Calculated properties

DFT-r2SCAN predicts that orthorhombic TaW3Mo4 (space group Pmmm) (remark: metallic, and in good metals electrons carry most of the heat) has an electronic thermal conductivity from the Wiedemann–Franz law at 300 K of 160 W/(m K), a B/G ratio of 2.11, a speed of longitudinal sound waves of 5.63 km/s, a transverse sound velocity of 3.03 km/s, an average sound velocity of 3.39 km/s, a θ_D of 400 K and an amorphous limit of the lattice thermal conductivity of 1.0 W/(m K). r2SCAN+rVV10 gives TaNi2TeSe (space group Pnma) (remark: metallic, and in good metals electrons carry most of the heat) a charge-carrier thermal conductivity LσT at 300 K calculated with r²SCAN of 10 W/(m K), a B/G ratio of 2.06, a speed of longitudinal sound waves of 3.18 km/s, a transverse sound velocity of 1.73 km/s, an average sound velocity of 1.93 km/s, a θ_D of 217 K and an amorphous limit of the lattice thermal conductivity of 0.53 W/(m K).